Computed values

Task: estimate the PBEsol+DMFT result for Sb replacing P (next to 2 Co, 1 Fe and 1 P) in FeCoP<sub>4</sub> (P2/m, No. 10) (1 out of 16).
Answer: largest lasting moment of a d shell in the paramagnet 0.585 μB and largest instantaneous moment of a d shell 1.627 μB

Task: estimate the r²SCAN+rVV10 result for amorphous B29N25H23Si23 at 1.845 g/cm³ (remark: a learned potential made the glass).
Answer: electronic dielectric constant 5.86 and static dielectric constant 7.83

Q: What does DFT (r2SCAN) give for the (101) surface plane of Lu<sub>2</sub>TiO<sub>5</sub> (Pnma, No. 62) (terminated by O over Ti, Lu, O, 2 O, O, O, Ti, Lu, LuO and O)?
A: The filled surface states above valence top is 0.80 eV and the tensile surface stress averaged over directions is 3.2 N/m.

Task: estimate the r²SCAN+rVV10 result for a-Ge<sub>3</sub>Se<sub>2</sub>S<sub>5</sub> (remark: a learned potential made the glass).
Answer: harmonic heat capacity (100 K) 0.252 J/(g K), harmonic heat capacity (150 K) 0.326 J/(g K), harmonic heat capacity (200 K) 0.372 J/(g K), harmonic heat capacity (250 K) 0.399 J/(g K), harmonic heat capacity (300 K) 0.417 J/(g K) and harmonic heat capacity (400 K) 0.436 J/(g K)

Q: What does DFT (r2SCAN) give for the (112) surface plane of CaH<sub>2</sub>P<sub>2</sub>O<sub>7</sub> (C2/c, No. 15) (terminated by H over O, O, O and H)?
A: The surface energy is 0.5 J/m².

Task: estimate the DFT (r2SCAN) result for Sc<sub>3</sub>ZrO (Cm, No. 8).
Answer: volume 19 Å³ per atom

Q: What does DFT (LDA) give for the (100) surface of Hf2Ni (I4/mcm) (9.5 Å film) (remark: doubtful: it includes the strain energy of another functional's geometry)?
A: The surface energy is 2.4 J/m².

Q: What does DFT (r2SCAN) give for the (11-2) surface plane of Ag<sub>2</sub>BiBrF<sub>4</sub> (C2/m, No. 12)?
A: The surface energy is 0.4 J/m².

Q: What does DFT (r2SCAN) give for Ag replacing Ca in CaSO<sub>4</sub> (I4<sub>1</sub>/a, No. 88) (1 out of 8)?
A: The calculated widest gap near the Fermi level is 5.290 eV and the calculated gap between filled and empty levels is 0.000 eV.

Q: What does DFT (r2SCAN) give for La<sub>2</sub>AlSn<sub>2</sub> (C2/m, No. 12)?
A: The states at the Fermi level per eV per atom of its element (La 5d) is 0.41, the states at the Fermi level per eV per atom of its element (La 4f) is 0.049, the states at the Fermi level per eV per atom of its element (Al 3p) is 0.091, the states at the Fermi level per eV per atom of its element (Sn 5s) is 0.012 and the states at the Fermi level per eV per atom of its element (Sn 5p) is 0.16.

Q: What does DFT (r2SCAN) give for La<sub>2</sub>Ir<sub>3</sub>PdSb<sub>4</sub> (P-4m2, No. 115)?
A: The plasma frequency is 3.64 eV, the rms Fermi velocity is 4.33 ×10⁵ m/s, the resistivity times mean free path is 17.4 ×10⁻¹⁶ Ω m², the lowest plasma frequency is 2.43 eV, the highest plasma frequency is 4.12 eV and the resistivity times mean free path along best axis is 13.9 ×10⁻¹⁶ Ω m².

Task: estimate the r²SCAN+rVV10 result for Ba3CaPd2 (C2/m).
Answer: nearest neighbours (Ca–Pd) 2.93 Å and nearest neighbours (Ba–Pd) 3.04 Å